Calculated properties

1. Ac3PtO6 (space group P2/m): r²SCAN unit cell volume 168.6 Å³, number of atoms in the cell 10
2. Sr16Co7InNb8O48 (space group Fm-3m): r2SCAN+U unit cell volume (Z = 4) 3830 Å³